DFT results

compound & space group & case & theory & remark & result \\
\hline
monoclinic Ca₂Au₂Sn₃ & C2/m, no. 12 & - & r²SCAN & - & unscreened plasma frequency 5.23 eV; RMS Fermi velocity 7.43 ×10⁵ m/s; ρ_0λ product 14.3 ×10⁻¹⁶ Ω m²; smallest principal plasma frequency 4.26 eV; max. plasma freq. 6.06 eV; product of resistivity and electron mean free path along the most favourable axis 11.1 ×10⁻¹⁶ Ω m² \\
tetragonal IrTaO₄ & I4₁md, no. 109 & - & r²SCAN + spin-orbit coupling & The undoped crystal's own electrons and holes change the coefficient by 10 μV/K or more up to 10¹⁸ per cm³ at 900 K, and the second set's often at heavier doping and lower temperature too. Those values hang on the gap, and on giving electrons and holes the same relaxation time. r2SCAN usually makes a gap too narrow. HSE06 gives these bands a gap of 2.34 eV & S (undoped, τ ∝ 1/DOS, 900 K) -56 μV K⁻¹ \\
M'-GdTaO₄(001) on rhombohedral MoS₂(0001) & - & - & r²SCAN+rVV10 & - & work of separation (WoS) 0.34 J/m²; shortest distance across the interface 2.89 Å; dipole potential step across the interface 0.17 eV \\
triclinic YSc₃Hf & P1̄, no. 2 & - & r²SCAN & - & elastic constant C24 2.7 GPa; elastic constant C25 -1.0 GPa; elastic constant C26 0.3 GPa; elastic constant C34 2.5 GPa; elastic constant C35 -1.5 GPa; elastic constant C36 1.3 GPa \\
2H-TaS₂ & - & - & HSE & - & calculated E_g 0.5 eV \\
monoclinic CsLiSnSe₂ & C2/m, no. 12 & - & r²SCAN+rVV10 & - & energy separation between the two highest valence bands 0.32 eV \\
tetragonal BaCuSeF & P4/nmm, no. 129 & valence-band holes & r²SCAN + spin-orbit coupling & - & thermopower S with 1e+18 carriers/cm³ at 600 K 672 μV K⁻¹; thermopower S with 1e+19 carriers/cm³ at 600 K 474 μV K⁻¹; thermopower S with 1e+20 carriers/cm³ at 600 K 280 μV K⁻¹; thermopower S with 1e+21 carriers/cm³ at 600 K 104 μV K⁻¹ \\
orthorhombic CoRuIr & Imm2, no. 44 & - & r²SCAN & - & worst-axis resistivity scaling figure of merit ρ_0 × λ 5.84 ×10⁻¹⁶ Ω m²; transport spin polarisation -22 % \\
orthorhombic Ag₂SnTeSe₂ & Cmc2₁, no. 36 & - & r²SCAN+rVV10 & - & ΔE_hull 61 meV/atom; E_coh 3.15 eV atom⁻¹; theoretical density 5.88 g/cc; formation energy per atom including spin-orbit coupling -0.197 eV atom⁻¹ \\
trigonal InGaZrBr₆ & P3̄1c, no. 163 & - & r²SCAN+rVV10 & - & ΔH_f -1.1 eV atom⁻¹ \\
Rb2NaIrO6 & Fm-3m & - & HSE & - & calculated E_g 1.3 eV \\
cubic HfPt₃ & Pm3̄m, no. 221 & same cell size and shape as CrPt₃ & r²SCAN & - & near-Fermi-level density of states (DOS, window half-width ≈ 0.2 eV) 0.056 states/eV per atom; G_H 164.0 GPa; isotropic Young's modulus in the Voigt–Reuss–Hill (VRH) scheme 429.0 GPa; stiffness matrix element C11 538.2 GPa; stiffness matrix element C12 288.6 GPa; stiffness matrix element C44 197.0 GPa \\
hexagonal YMgIn & P6̄2m, no. 189 & - & r²SCAN & - & K_0 58 GPa \\
ε-Bi₂O₃ (100) surface & - & - & r²SCAN & - & specific surface energy 0.2 J/m² \\
Rb4InBr5 & I4 & - & r²SCAN+rVV10 & - & V/N 39 Å^3/atom \\
Ti4Pd4Zn & I4/mmm & - & r²SCAN & - & 3d orbital population per Ti atom (occupied states) 2.9; E_F-referenced center of mass of the occupied Ti 3d partial DOS -1.71 eV; 4d orbital population per Pd atom (occupied states) 9.3; E_F-referenced center of mass of the occupied Pd 4d partial DOS -3.74 eV; 3d orbital population per Zn atom (occupied states) 10; E_F-referenced center of mass of the occupied Zn 3d partial DOS -7.58 eV \\
monoclinic TlLa₂Cl₇ & C2/m, no. 12 & - & HSE & - & calculated E_g 5.6 eV \\
orthorhombic Rb₂CrO₄ (100) surface & Pnma, no. 62 & Rb-terminated, with 2 O, O, Cr and O beneath & r²SCAN & - & energy of occupied surface states above the valence band maximum 0.69 eV; isotropic surface stress f (tensile positive) 0.2 N/m \\
tetragonal Sr₂GaNbO₆ (100) surface & I4/m, no. 87 & terminated by 2 O, with Sr₂GaNbO₂ beneath & r²SCAN & - & calculated E_g(surface) 3.18 eV \\
YCuSnSeS2 & Cmcm & - & r²SCAN & - & average net Bader charge per Y atom 1.97 e; average net Bader charge per Cu atom 0.34 e; average net Bader charge per Sn atom 1.11 e; average net Bader charge per Se atom -1.08 e; average net Bader charge per S atom -1.18 e \\
orthorhombic CePtZn₂ & Cmcm, no. 63 & - & PET-OMat-S (machine-learned potential) & - & G_H 26.86 GPa; isotropic Young's modulus in the Voigt–Reuss–Hill (VRH) scheme 72.93 GPa; Poisson's ratio (Voigt–Reuss–Hill average) 0.357; speed of sound (longitudinal, polycrystalline) 3.464 km s⁻¹; polycrystalline transverse sound velocity 1.631 km s⁻¹; Debye characteristic temperature from elastic data 204.3 K \\
Cu2CrO5 & C2/c & - & r²SCAN+U & - & calculated smallest valence-to-conduction band separation at the same k-point 1.39 eV \\
hexagonal LiZnP & P6₃mc, no. 186 & - & PET-OMat-S (machine-learned potential) & - & lowest optical-branch frequency at the BZ center (negative for an imaginary mode) 107.7 cm-1; average lattice thermal conductivity at room temperature 4.122 W/(m K); in-plane (⊥ c) lattice thermal conductivity at room temperature 4.011 W/(m K); c-axis κ_lat at room temperature 4.345 W/(m K); Tr(κ_L)/3 at room temperature with zero isotopic mass variance 4.177 W/(m K) \\
MgWIr2 & P4/mmm & - & r²SCAN & - & elastic constant C11 454 GPa; elastic constant C12 98.5 GPa; elastic constant C13 142 GPa; elastic constant C33 259 GPa; elastic constant C44 157 GPa; elastic constant C66 110 GPa \\
monoclinic Mo₂P₄O₁₅ & P2₁, no. 4 & - & r²SCAN+U shifted to the HSE06 gap & - & n (λ = 589 nm, E at 4° to a) 1.73; refractive index at 589 nm nearly normal to the ab plane 1.81; RI at 589 nm (along b) 1.84 \\
Sc7Ni2Ga & P42/nmc & wavelength: 633, thickness: 10 & r²SCAN, for the best-conducting or the mean polarisation & - & lowest plasmon energy (best-conducting or mean polarization) 13.77 eV \\
cubic TmNi₄Cd (110) surface & F4̄3m, no. 216 & TmNi₂Cd-terminated, with 2 Ni beneath & r²SCAN & - & work function Φ 3.8 eV \\
monoclinic Ca₂EuRuO₆ & Pc, no. 7 & - & r²SCAN & - & effective mass of electrons at an angle of 3° to the crystallographic a axis 9.7 m_e; effective mass of electrons at an angle of 3° to the normal of the ab plane 43 m_e \\
NbMnRh6 & P4/mmm & - & r²SCAN & - & electronic DOS at the Fermi energy 0.77 per eV per atom \\
monoclinic Sr₂CoRh & P2/m, no. 10 & double counting: fixed, bands: pbesol, kelvin: 600 & PBEsol+DMFT at 600 K with a fixed double counting, paramagnetic & - & DMFT bandgap E_g in the PM phase 0.0 eV; effective mass enhancement from dynamical mean-field theory 2.61; Sommerfeld constant per formula unit calculated within DMFT 41.1 mJ/(mol K²); largest screened local moment along one axis from paramagnetic DMFT 1.15 μB; largest single-axis instantaneous local moment from dynamical mean-field theory 1.65 μB \\
Al3O3(PO4) & R3m & - & r²SCAN & - & K_0 188 GPa \\
monoclinic NiFe₂I₈ & C2/m, no. 12 & - & r²SCAN+U+rVV10 & - & ΔE_hull 92 meV/atom; theoretical density 4.86 g/cc; formation energy per atom including spin-orbit coupling -0.211 eV atom⁻¹ \\